DFT results

Compound, Space group, Theory, Result
LaRhIn4Si2, P4/mmm, DFT-r2SCAN, unit-cell volume 177.7 Å³; number of formula units Z 1; volume per atom 22.21 Å³
CaMn2PtO6, Cmmm, r2SCAN+U, unit-cell volume 218.0 Å³; number of formula units Z 2
Sc3Zr2P4, R-3m, DFT-r2SCAN, "unit-cell volume (hexagonal axes, 27 atoms) 527.6 Å³"
BaCaZn2Ga2O7, Pc, DFT-r2SCAN, unit-cell volume (Z = 4) 711.9 Å³; volume per atom 13.69 Å³
Ge4I5Br3, Cm, r2SCAN+rVV10, unit-cell volume 803.8 Å³; number of formula units Z 2; volume per atom 33.49 Å³
Pt2CuAl, Fm-3m, DFT-r2SCAN, unit-cell volume (Z = 4) 220.1 Å³
NbCo, Pnma, DFT-r2SCAN, unit-cell volume (Z = 8) 222.1 Å³
Pd2Ni4ZnCd5, I4/mmm, r2SCAN-L, unit-cell volume 367.7 Å³; number of atoms in the cell 24
chromium(III) iodide, P3112, PBE+D3(BJ), unit-cell volume 790.1 Å³; number of atoms in the cell 24; volume per atom 32.92 Å³
CaFe2O4-type BaGd2O4, -, DFT-r2SCAN, unit-cell volume (28 atoms) 452.2 Å³
InGaAl2Se6, R3, DFT-PBEsol, unit-cell volume (hexagonal axes) 655.2 Å³; number of formula units Z 3
Ba8Rh2Ir, C2/m, r2SCAN+rVV10, unit-cell volume (22 atoms) 963.2 Å³; volume per atom 43.78 Å³